trigonal CsHgAl2I8 (P-3, trigonal) by r²SCAN+rVV10 -> sizes of spin moments (with spin-orbit coupling, Hg) 0.34 μB